DFT results

r2SCAN with HSE06 band edges gives an oxygen vacancy defect (Vac$_\text{O}$) in cubic Ba$_2$GaNbO$_6$ (Fm$\bar{3}$m, no. 225) an emission FWHM at 300 K for hole capture in charge state +1 of 0.62 eV. r2SCAN meta-GGA predicts that orthorhombic La$_6$MgGa$_2$ (Immm, no. 71) has a mean net atomic charge of La from Bader analysis of 0.71 e, a mean net atomic charge of Mg from Bader analysis of -1.02 e and a mean net atomic charge of Ga from Bader analysis of -1.62 e. DFT-LDA predicts that monoclinic BaSrSi$_4$ (P2/m, no. 10) has a calculated band-gap energy of 0.00 eV. GW (G0W0 from HSE06) predicts that trigonal In$_3$Al$_3$P$_2$As$_4$ (P3m1, no. 156) has a calculated minimum direct band gap of 1.585 eV and a median of the energy distribution of optical transitions of 5.061 eV. r2SCAN meta-GGA predicts that rhombohedral Mg$_2$Fe$_3$Sb (R$\bar{3}$m, no. 166) has a formation energy from the elements of 0.07 eV/atom. r2SCAN meta-GGA gives α-calcium nitride(332) (remark: may be polar) a surface energy γ of 0.89 J m-2. r2SCAN meta-GGA gives the (110) surface of YNb2Al4 (I4/mmm) (ending in Al over 2 Nb and, on the other side, ending in YAl2 over Al) an average surface energy of 1.82 J m-2 and a mean tensile surface stress τ (in-plane average) of 2.3 N/m. DFT (PBEsol) predicts that tetragonal Nb$_2$Mo (I4/mmm, no. 139) has a formation energy from the elements of -0.10 eV/atom.